C3H5N5O6 (space group P-1) by HSE06 -> calculated band gap 3.6 eV
Ag2ZrSeS2 (space group C2/m) by r2SCAN shifted to the HSE06 gap -> calculated onset above band gap 0.17 eV, onset of direct absorption at 10 per μm 2.21 eV, direct absorption at 589 nm 4.4 per μm, efficiency of an ideal solar cell 0.5 μm thick by direct absorption 23.5 %
CsCr(AsO4)2 (space group C2/m) by r2SCAN+U -> electron effective mass 2.10 m_e
Sc2Pt2Pd2ZnCd (space group P-4m2), 1 + 1 superlattice by r²SCAN -> volume 16 Å³/atom
monoclinic Cu2ScTe4Y (space group P2/m, monoclinic) by HSE06+SOC -> undoped Seebeck coefficient (best conducting, 300 K) 281 μV/K, undoped Seebeck coefficient (best conducting, 600 K) 140 μV/K, undoped Seebeck coefficient (best conducting, 900 K) 113 μV/K, undoped Seebeck coefficient (second, 300 K) -282 μV/K, undoped Seebeck coefficient (second, 600 K) -98 μV/K, undoped Seebeck coefficient (second, 900 K) -25 μV/K
Ti4RhPd (space group P4/mmm) by PET-MAD-S 1.6 (machine-learned potential) -> shear modulus (Hill average) 59.71 GPa, Young's modulus (Hill average) 156.4 GPa, elastic constant C11 199.4 GPa, elastic constant C12 117.3 GPa, elastic constant C13 111.4 GPa, elastic constant C33 162.4 GPa
Rb2SnTeS2 (space group C2/m) by r2SCAN+rVV10 shifted to the HSE06 gap -> calculated onset above band gap 0.36 eV, onset of direct absorption at 10 per μm 3.22 eV, direct absorption at 589 nm 0.00 per μm, efficiency of an ideal solar cell 0.5 μm thick by direct absorption 5.8 %
rhombohedral PSbSc2 (space group R-3m, rhombohedral) by r²SCAN -> nearest neighbours (Sc–P) 2.69 Å, nearest neighbours (Sc–Sb) 2.91 Å
Sc3HfCo4 (space group Pmmm) by r²SCAN -> site moments (Hf) -0.28 μB
Sr3ZnRhO6 (space group R-3c) by r²SCAN -> interband ε2 (0.5 eV) 1.7, interband ε2 (0.75 eV) 0.11, interband ε2 (1 eV) 0.01, interband ε2 (1.25 eV) 0.35, interband ε2 (1.5 eV) 1.9, interband ε2 (2 eV) 0.86
tetragonal As2NbNi4 (space group P4_2/mnm, tetragonal) by r²SCAN -> electrons per atom (filled shells, Nb 4d) 4.5, band centre from the Fermi level (filled shells, Nb 4d) -2.62 eV, electrons per atom (filled shells, Ni 3d) 8.9, band centre from the Fermi level (filled shells, Ni 3d) -2.11 eV, electrons per atom (filled shells, As 4s) 1.5, band centre from the Fermi level (filled shells, As 4s) -13.03 eV
Pb4Hf2Sb2O13 (space group Imm2) by r²SCAN -> calculated least direct gap with spin-orbit coupling 2.38 eV
trigonal Cs2IrNiO6 (space group P-3m1, trigonal) by r2SCAN+U shifted to the HSE06 gap -> refractive index at long wavelengths 2.27, electronic permittivity 5.15, refractive index at 589 nm 2.62, birefringence at long wavelengths 0.537, birefringence at 589 nm 0.775, onset of direct absorption at 1 per μm 2.23 eV
hexagonal GaSc2 (space group P6_3/mmc, hexagonal) by r²SCAN -> wavelength (dip in reflectance) 460 nm, reflectance (dip in reflectance) 40 %
monoclinic BiC2O3 (space group C2/m, monoclinic), neutral oxygen vacancy (1-fold site), 36-atom cell, from the pure elements by PBEsol+D3(BJ) (remark: doubtful: it includes the strain energy of another functional's geometry) -> formation energy 3.9 eV
monoclinic As3Cd2PSi2 (space group C2, monoclinic), (101) face, As termination above Cd2Si2AsP by r²SCAN -> surface energy 0.7 J/m2
Mg2ScSn (space group P4/mmm) by WC -> volume 22 Å³/atom
Ba(OH)Br (space group Pnma) by r²SCAN -> distance to the next valence band 0.03 eV
WTe2(001) (Pmn2_1)/PrOBr(001) (P4/nmm) interface by r2SCAN+rVV10 -> shortest distance across 3.66 Å, interface dipole 0.0157 eV
rhombohedral HfN4Sc2Ti (space group R-3m, rhombohedral) by PBEsol -> bulk modulus 247 GPa
NbSn gate electrode on a-ZrO2 by r²SCAN (remark: a learned potential made the glass; this method failed a lab check: effective work function on HfO₂) -> effective work function 4.258 eV
monoclinic Ag2BiScSe4 (space group P2/m, monoclinic) by HSE06+SOC -> undoped Seebeck coefficient (600 K) 62 μV/K, undoped Seebeck coefficient (900 K) 72 μV/K
tetragonal CaMgSc2 (space group P4mm, tetragonal) by r²SCAN -> plasma frequency 2.62 eV, rms Fermi velocity 3.10 ×10⁵ m/s, resistivity times mean free path 23.5 ×10⁻¹⁶ Ω m², lowest plasma frequency 2.04 eV, highest plasma frequency 2.87 eV, resistivity times mean free path along best axis 20.6 ×10⁻¹⁶ Ω m²
triclinic PdPt2Se8Sn (space group P-1, triclinic) by optPBE-vdW -> formation energy -0.3 eV/atom